Computed values

crystal  space group  system  observed  functional  TC from Jij fitted to HSE06 energies of spin configurations [K]
Fe2TiO4  C2/m  transition: Curie  Fe2TiO4 (spinel, Fd-3m): Curie temperature 142 K  HSE06 fit to orders, Monte Carlo  45